Computed values

orthorhombic FrNiVF6 (Imma, #74) by r2SCAN+U -> electron density of states mass 29 m_e, effective density of conduction states at 300 K 3.9e+21 per cm³, distance to the next conduction band of its spin 1.20 eV, hole mass 42 m_e, hole density of states mass 26 m_e, effective density of valence states at 300 K 3.3e+21 per cm³
monolayer α-In2Se3 (octahedral In down) on Au(111) by r2SCAN+rVV10 -> unrelaxed work of separation 0.713 J/m², spacing 2.588 Å, work function of the contact 5.176 eV, change of vacuum level on adding the sheet -1.286 eV
monoclinic K4Au4SnGe (C2, #5) by HSE06 -> density of states within about 0.2 eV of the Fermi level 0.185 states/eV per atom
monoclinic ZnC2O4·2H2O (C2/c, #15) by r2SCAN+rVV10 (remark: without LO-TO splitting) -> top optical phonon 3502 cm⁻¹